Simulation summary

Within r2SCAN+U, cubic Fe4 Li1 O8 Tl1 (F-43m) (temperature: 300, grain: 50) is found to have a four-phonon scattering fraction for heat-carrying modes at room temperature from the Boltzmann transport equation with r2SCAN+U of 4.0 %, a r2SCAN+U BTE phonon MFP at 50% thermal conductivity accumulation at room temperature of 59.3 nm and a κ_L/κ_L,bulk for 50 nm grains at room temperature (r2SCAN+U) of 53 %.